DFT results

BaSn (space group Cmcm, No. 63) by HSE06 with spin–orbit coupling -> intrinsic electrical conductivity divided by the relaxation time at room temperature 59 ×10¹⁸ per Ω m s, intrinsic electrical conductivity divided by the relaxation time at 600 K 60 ×10¹⁸ per Ω m s, intrinsic electrical conductivity divided by the relaxation time at 900 K 64 ×10¹⁸ per Ω m s
MgGe₂O₅ (space group P1̄, No. 2), negative charge carriers (e⁻) by r2SCAN with spin–orbit coupling -> 900 K Seebeck coefficient when doped to 1e+18 carriers per cubic centimeter -499 μV/K, 900 K Seebeck coefficient when doped to 1e+19 carriers per cubic centimeter -304 μV/K, 900 K Seebeck coefficient when doped to 1e+20 carriers per cubic centimeter -129 μV/K
ScCu₂Zn₉ (space group I4₁/amd, No. 141) by r2SCAN -> dip position in the reflection spectrum 510 nm, R at the reflectance dip 57 %
YPt₇P₂ (space group I4/mmm, No. 139) by r2SCAN -> worst-axis ρ_0λ 20.8 ×10⁻¹⁶ Ω m²
ZrSSe on phosphorene by r2SCAN+rVV10 with HSE06 band edges (remark: this method failed a lab check: barrier for holes) -> valence band offset ΔE_v (positive if lower in ZrSSe) 0.859 eV
C₁₂H₄O₂S₅ (space group P1̄, No. 2) by r2SCAN+rVV10 -> electron density-of-states effective mass 2.5 m₀, CB effective density of states at room temperature 1e+20 cm⁻³, energy separation between the two lowest conduction bands 0.32 eV, hole effective mass 1.7 m₀, DOS effective mass m*_DOS (holes) 3.6 m₀, N_v at room temperature 1.7e+20 cm⁻³
beta-SbO2 (space group C2/c), F on O's site, site 8f at 0.19 0.45 0.68, in the growth that favours it most by r2SCAN with HSE06 band edges -> E_f(q = +1, E_F = E_VBM) -1.63 eV, E_f(q = -1, E_F = E_VBM) 4.21 eV
Ce₄Fe₃B₆ (space group R3̄m, No. 166) by r2SCAN -> largest local moment 3.13 μ_B, saturation magnetic polarisation J_s 0.00 T, magnitude of the spin polarization at the Fermi level 0.00 %
La2MgNiO6 (space group C2/m) by r2SCAN+U -> electronic part of the relative permittivity (ε_el) 6.00, ionic dielectric constant 16.8, refractive index 2.45, birefringence magnitude 0.031, normal-incidence reflectance below the band gap 0.177, α_e 17.0 Å³ per formula unit
Ba₂CaSbBr₂Cl (space group P4/mmm, No. 123) by r2SCAN -> mean atomic volume 40.3 Å³/atom
C₆H₁₂N₂S₂ (space group P2₁/c, No. 14) by r2SCAN+rVV10 -> minimum H–N interatomic distance 1.02 angstrom, minimum C–H interatomic distance 1.09 angstrom, minimum C–S interatomic distance 1.82 angstrom
copper(I) phosphate (space group P3̄m1, No. 164) by r2SCAN with spin–orbit coupling (remark: The undoped crystal's own electrons and holes change the coefficient by 10 μV/K or more up to 10¹⁹ per cm³ at 600 K and up to 10²⁰ at 900 K, and the second set's often at heavier doping and lower temperature too. Those values, of which some even have their sign reversed, hang on the gap, and on giving electrons and holes the same relaxation time. r2SCAN usually makes a gap too narrow. HSE06 gives these bands a gap of 1.96 eV) -> thermoelectric power of the undoped crystal at 600 K -474 μV/K, thermoelectric power of the undoped crystal at 900 K -348 μV/K
MgZr2Se4 (space group P2/m) by r2SCAN -> elastic stiffness C11 122 GPa, elastic stiffness C12 35.7 GPa, elastic stiffness C13 34.4 GPa, elastic stiffness C22 122 GPa, elastic stiffness C23 37.8 GPa, elastic stiffness C33 102 GPa
KTlBr₄ (space group Pnna, No. 52) by r2SCAN+rVV10 -> electron density-of-states effective mass 0.44 m₀, CB effective density of states at room temperature 7.4e+18 cm⁻³, energy separation between the two lowest conduction bands 0.11 eV, hole effective mass 3.5 m₀, DOS effective mass m*_DOS (holes) 4.6 m₀, N_v at room temperature 2.5e+20 cm⁻³
K₂Hg₃IrO₆ (space group C2/m, No. 12) by r2SCAN -> density of states at the Fermi energy 0.087 per eV per atom
hexagonal antiperovskite Ba₃SbN (space group P6₃/mmc, No. 194), neutral N vacancy defect (VN) by r2SCAN -> vacancy-induced change in total magnetic moment 0.00 μ_B